First-principles data

At the r2SCAN level, Mn2Co (No. 74) shows a cell volume (24 atoms) of 301.7 Å³.
At the PBEsol level, chalcopyrite CuGaS2 shows a cell volume of 292.8 Å³ and a number of formula units Z of 4.
According to vdW-DF-cx, In2ZrCl6 (P-31m) has a cell volume of 269.1 Å³ and a number of atoms in the cell of 9.
According to r2SCAN+rVV10, K2Hf2S5 (C2/c) has a cell volume of 929.5 Å³ and a number of formula units Z of 4.
At the r2SCAN+rVV10 level, NbIBr3 (No. 71) shows a cell volume (20 atoms) of 619.6 Å³ and a volume per atom of 30.98 Å³.
According to r2SCAN, Sc3Mo2Ge4 (Pnma) has a cell volume of 621.7 Å³ and a number of atoms in the cell of 36.
According to PBEsol, MgSi5 (No. 63) has a cell volume of 2915 Å³ and a number of atoms in the cell of 144.
At the r2SCAN level, FeCoP (F-43m) shows a cell volume of 151.4 Å³, a number of formula units Z of 4 and a volume per atom of 12.62 Å³.
At the SevenNet-l3i5 (machine-learned potential) level, NiTi2 (No. 225) shows a cell volume of 198.0 Å³, a number of atoms in the cell of 12 and a volume per atom of 16.50 Å³.
At the rev-vdW-DF2 level, ZrSe (No. 63) shows a cell volume (Z = 4) of 158.3 Å³ and a volume per atom of 19.79 Å³.
At the PBE+D3(BJ) level, HfSnS2Se2 (No. 10) shows a cell volume (Z = 1) of 142.9 Å³.
At the TM level, PNO (No. 145) shows a cell volume (Z = 3) of 98.49 Å³.